Calculated properties

At the DFT (LDA) level, red mercuric iodide shows a volume of the conventional unit cell of 229.6 Å³, a number of formula units Z of 2 and a volume per atom of 38.27 Å³.

According to DFT (r2SCAN), C15 yttrium dialuminide has a unit cell volume of 484.5 Å³ and a number of atoms in the cell of 24.

At the DFT (PBE) level, orthorhombic CdNiO2 in Pmmm shows a unit cell volume (4 atoms) of 46.90 Å³.

According to DFT (PBEsol), cubic ZrGe (zirconium monogermanide) in Fm-3m has a unit cell volume of 158.5 Å³ and a number of formula units Z of 4.

At the PET-OMat-S (machine-learned potential) level, monoclinic Sr2Cu2HfSe5 in C2/m shows a unit cell volume (Z = 2) of 472.8 Å³.

According to DFT (r2SCAN), orthorhombic Y2B3C2 in Cmmm has a unit-cell volume (14 atoms) of 169.5 Å³.

At the MACE-MPA-0 (machine-learned potential) level, rhombohedral Y4PdCu2Zn in R-3m shows a unit cell volume (hexagonal axes) of 525.4 Å³ and a number of formula units Z of 3.

At the B3LYP level, monoclinic Si16OS31 in C2 shows a volume of the unit cell of 2274 Å³, a number of formula units Z of 2 and a volume per atom of 23.69 Å³.

According to DFT (PBEsol), orthorhombic Ra3Bi4O12 in Cmmm has a unit cell volume (38 atoms) of 637.6 Å³.

At the PET-OMAD-S (machine-learned potential) level, cubic PbGeO3 (lead metagermanate) in Pm-3m shows a unit cell volume (5 atoms) of 56.69 Å³.

According to r2SCAN+rVV10, rhombohedral Al2Se3 (aluminum selenide) in R3m has a volume of the unit cell (hexagonal axes) of 344.7 Å³, a number of atoms in the cell of 15 and a volume per atom of 22.98 Å³.

According to DFT (LDA), pyrolusite (manganese dioxide) has a unit cell volume of 52.69 Å³, a number of formula units Z of 2 and a volume per atom of 8.781 Å³.

At the PET-OMat-S (machine-learned potential) level, NaAs3 in R-3m shows a cell volume (hexagonal axes, Z = 3) of 428.4 Å³.

According to DFT (PBEsol), monoclinic Ge2Mg2S3Te in Cm has a volume of the conventional unit cell of 330.2 Å³ and a number of formula units Z of 2.

According to DFT (PBEsol), orthorhombic CuPd2PAs in Pmm2 has a volume of the conventional unit cell (Z = 1) of 85.48 Å³.

At the DFT (r2SCAN) level, orthorhombic GaAl2P3 in Pmn2_1 shows a volume of the unit cell (12 atoms) of 245.5 Å³.

At the DFT (r2SCAN) level, orthorhombic LiAu5 in Cmmm shows a volume of the conventional unit cell (12 atoms) of 201.0 Å³.

At the DFT (PBE) level, orthorhombic SiGe in Pmna shows a cell volume V of 176.6 Å³, a number of atoms in the cell of 8 and a volume per atom of 22.08 Å³.

According to DFT (LDA), 3R-copper indium oxide has a volume of the unit cell (hexagonal axes, Z = 3) of 159.5 Å³.

According to r2SCAN+D3(BJ)-ATM, wolframite-type scandium niobate in P2/c has a cell volume V of 138.8 Å³ and a number of formula units Z of 2.

According to rev-vdW-DF2, monoclinic Pd2SeS3 in Pc (remark: doubtful: it relaxed to a cell whose proportions differ from the given one's by over 8%) has a conventional cell volume of 225.8 Å³ and a number of formula units Z of 2.

At the r2SCAN+rVV10 level, monoclinic RbLiGaI3 in P2_1/m shows a unit-cell volume of 469.1 Å³ and a number of atoms in the cell of 12.

At the hybrid DFT (HSE06) level, tetragonal Mg4CdTe5 in I-4m2 shows a unit cell volume of 682.0 Å³ and a number of formula units Z of 2.

According to hybrid DFT (HSE06), tetragonal FeAlGe in P4/nmm has a unit cell volume of 83.75 Å³ and a number of atoms in the cell of 6.